Calculated properties

Hg5Se4Te (R3m), +2.4% uniaxial strain along [0001]
functional: GGA-PBEsol
strain energy Es: 3.046 meV/atom
uniaxial tensile stress (negative in compression): 1.390 GPa

Rb₂PdF₆ (Fm3̄m, #225)
functional: r²SCAN
electron effective mass: 3.30 m_0

orthorhombic PrScO₃
functional: BEEF-vdW
formation energy: -3.51 eV/atom

C18H18Cl2N2O2 (P-1)
functional: r²SCAN+rVV10
energy above hull (E_hull): 232 meV/atom
cohesive energy of the solid: 4.90 eV/atom
volumetric mass density: 1.51 g/cm^3

Zn₂Cd₂SSeTe₂ (C2, #5), superlattice period 1 + 1
functional: HSE
formation energy: -0.68 eV/atom

CH₂HgN₅ (P2₁/c, #14)
functional: r²SCAN+rVV10 and r²SCAN
dimensionless Fröhlich coupling strength for electrons: 3.19
binding energy of the electron polaron: 88 meV
conduction-band polaron mass: 1.5 m_0
dimensionless Fröhlich hole–phonon coupling constant: 4.10
polaron binding energy Ep (holes): 117 meV
mean polar LO phonon energy: 27 meV

VNiRuGe (I4̄m2, #119)
functional: r²SCAN
L* value: 80
CIELAB a*: 0.00
color parameter b*: -3
colour coordinate C* (CIELAB): 3

NaHg2O2I (P6222), holes
functional: HSE06+SOC
(S²σ/τ)_max at room temperature: 17 ×10¹⁰ W/(m K² s)
(S²σ/τ)_max at T = 600 K: 28 ×10¹⁰ W/(m K² s)
(S²σ/τ)_max at T = 900 K: 39 ×10¹⁰ W/(m K² s)

Rb₃CeBi₃S₈ (R3̄m, #166)
functional: r²SCAN+rVV10
formation energy: -1.15 eV/atom

perovskite NaZnF₃
functional: r²SCAN
remark: without LO-TO splitting
highest Γ-point phonon frequency: 509 cm^-1

Cs₂PdH₄ (P4₂/mnm, #136)
functional: r²SCAN+SOC
spin splitting of the valence band: 0.00 meV
valence-band spin-splitting coefficient α: 0.00 eV Å
SOC-induced conduction-band spin splitting: 0.00 meV
spin-splitting coefficient αCB: 0.00 eV Å

BaPtZn₂ (R3̄m, #166)
functional: r²SCAN
lowest zone-centre optic mode frequency (negative when imaginary): 38.91 cm^-1

BaPt4Au8 (I4/mmm)
functional: r²SCAN
shortest Pt–Au bond length: 2.74 angstrom
shortest Ba–Au bond length: 3.22 angstrom

a-S₀.₆₁Ge₀.₂₁Si₀.₁₈
functional: r²SCAN+rVV10
remark: a learned potential made the glass
optical relative permittivity ε_opt: 5.16
static relative permittivity: 8.52

Fr₂UO₂S₂ (C2/m, #12)
functional: r²SCAN+SOC
spin splitting of the valence band: 0.00 meV
valence-band spin-splitting coefficient α: 0.00 eV Å
SOC-induced conduction-band spin splitting: 0.00 meV
spin-splitting coefficient αCB: 0.00 eV Å

Sr₃Sc₄O₉ (R3̄, #148)
functional: GGA-PBEsol
θD from elastic constants: 535.0 K

Sc₂Mg₂Zr (I4/mmm, #139)
functional: r²SCAN
remark: the magnetic order is undecided
magnetization M: 0.23 μB per atom

Hf3Ni3Bi4 (I-43d)
functional: r²SCAN
shortest Ni–Bi bond length: 2.59 angstrom
shortest Hf–Ni bond length: 2.84 angstrom

2H-WS₂, Ge on the W site (Ge_W)
functional: DD-RSH-CAM
remark: further charges may be stable
zero-phonon energy for hole capture at a centre of charge -2: 1.01 eV
dFC (hole capture, initial charge state -2): 0.04 eV
peak photon energy emitted if hole capture by the -2 charge state is radiative: 0.97 eV
FWHM at room temperature of the luminescence from hole capture by a centre of charge -2: 0.11 eV

V₄O₅(PO₄)₂ (P1, #1)
functional: r²SCAN+U
effective density of states in the valence band at room temperature: 3.7e+20 cm^-3
separation of the two highest valence bands in the VBM spin channel: 0.10 eV
absolute energy difference between the majority- and minority-spin VBMs: 1.38 eV

MgZn₂Mn₃O₈ (P1, #1)
functional: r²SCAN+U
magnetization M: 0.00 μB per atom

NaCa₅O₆ (C2/m, #12)
functional: r²SCAN
shortest Ca–O bond length: 2.32 angstrom
shortest Na–O bond length: 2.47 angstrom

Bi₂Te₃ (R3̄c, #167)
functional: r²SCAN+rVV10
splitting of the top two valence bands: 0.07 eV

Rb₂YNpS₄ (P2/m, #10)
functional: r²SCAN+rVV10
electron effective mass: 0.60 m_0